Computed values

| compound | space group | method | result |
|---|---|---|---|
| Zr4Ru2Rh | R-3m | r2SCAN | energy above the ground-state hull 79 meV atom⁻¹; cohesive energy E<sub>c</sub> 6.41 eV atom⁻¹; N(E<sub>F</sub>) 0.47 per eV per atom; band value of the electronic specific heat coefficient 7.70 mJ/(mol K²); density ρ 8.24 g/cm³ |
| YPd<sub>4</sub>Zn<sub>2</sub>Al | R-3m | r2SCAN | energy above the ground-state hull 63 meV atom⁻¹; cohesive energy E<sub>c</sub> 4.12 eV atom⁻¹; N(E<sub>F</sub>) 0.39 per eV per atom; band value of the electronic specific heat coefficient 7.28 mJ/(mol K²); density ρ 8.75 g/cm³ |
| Ti<sub>2</sub>CuAl | P4/mmm | r2SCAN | energy above the ground-state hull 50 meV atom⁻¹; cohesive energy E<sub>c</sub> 4.49 eV atom⁻¹; N(E<sub>F</sub>) 0.55 per eV per atom; band value of the electronic specific heat coefficient 5.16 mJ/(mol K²); density ρ 5.11 g/cm³ |
| Co<sub>8</sub>Si | I4/mmm | r2SCAN | energy above the ground-state hull 55 meV atom⁻¹; cohesive energy E<sub>c</sub> 4.77 eV atom⁻¹; N(E<sub>F</sub>) 0.65 per eV per atom; band value of the electronic specific heat coefficient 13.77 mJ/(mol K²); density ρ 8.50 g/cm³ |
| AuGaTe<sub>4</sub> | C2/m | r2SCAN+rVV10 | energy above the ground-state hull 86 meV atom⁻¹; cohesive energy E<sub>c</sub> 2.92 eV atom⁻¹; N(E<sub>F</sub>) 0.35 per eV per atom; band value of the electronic specific heat coefficient 4.92 mJ/(mol K²); density ρ 8.05 g/cm³; formation energy per atom including spin-orbit coupling -0.115 eV atom⁻¹ |
| ZrFe<sub>5</sub>P<sub>3</sub> | Pnma | r2SCAN | energy above the ground-state hull 15 meV atom⁻¹; cohesive energy E<sub>c</sub> 4.94 eV atom⁻¹; N(E<sub>F</sub>) 0.41 per eV per atom; band value of the electronic specific heat coefficient 8.73 mJ/(mol K²); density ρ 7.04 g/cm³ |
| MgIrIn<sub>4</sub> | Pmma | r2SCAN | energy above the ground-state hull 28 meV atom⁻¹; cohesive energy E<sub>c</sub> 3.30 eV atom⁻¹; N(E<sub>F</sub>) 0.30 per eV per atom; band value of the electronic specific heat coefficient 4.26 mJ/(mol K²); density ρ 8.39 g/cm³; formation energy per atom including spin-orbit coupling -0.222 eV atom⁻¹ |
| Ni<sub>6</sub>AuZn<sub>2</sub> | C2/m | r2SCAN | energy above the ground-state hull 57 meV atom⁻¹; cohesive energy E<sub>c</sub> 3.87 eV atom⁻¹; N(E<sub>F</sub>) 0.93 per eV per atom; band value of the electronic specific heat coefficient 19.62 mJ/(mol K²); density ρ 10.64 g/cm³; formation energy per atom including spin-orbit coupling -0.067 eV atom⁻¹ |
| Ba<sub>2</sub>AuSb<sub>3</sub> | Fmmm | r2SCAN+rVV10 | energy above the ground-state hull 87 meV atom⁻¹; cohesive energy E<sub>c</sub> 3.67 eV atom⁻¹; N(E<sub>F</sub>) 0.31 per eV per atom; band value of the electronic specific heat coefficient 4.44 mJ/(mol K²); density ρ 6.86 g/cm³; formation energy per atom including spin-orbit coupling -0.899 eV atom⁻¹ |
| Sc3HfCu2 | P4/mmm | r2SCAN | energy above the ground-state hull 46 meV atom⁻¹; cohesive energy E<sub>c</sub> 4.52 eV atom⁻¹; N(E<sub>F</sub>) 0.80 per eV per atom; band value of the electronic specific heat coefficient 11.34 mJ/(mol K²); density ρ 6.41 g/cm³; formation energy per atom including spin-orbit coupling -0.149 eV atom⁻¹ |
| AgW<sub>2</sub>O<sub>2</sub>Br<sub>6</sub> | Cm | r2SCAN+U+rVV10 | energy above the ground-state hull 15 meV atom⁻¹; N(E<sub>F</sub>) 0.10 per eV per atom; band value of the electronic specific heat coefficient 2.5 mJ/(mol K²); density ρ 6.13 g/cm³; DOS at E<sub>F</sub> with SOC 0.10 per eV per atom |
| Pt4Sb | Imma | r2SCAN | energy above the ground-state hull 114 meV atom⁻¹; cohesive energy E<sub>c</sub> 5.15 eV atom⁻¹; N(E<sub>F</sub>) 0.50 per eV per atom; band value of the electronic specific heat coefficient 5.90 mJ/(mol K²); density ρ 17.83 g/cm³; formation energy per atom including spin-orbit coupling -0.058 eV atom⁻¹ |